Calculated properties

AlMoO4 (Cmmm, no. 65) was studied in r2SCAN, where its volume equals 9.9 Å³/atom.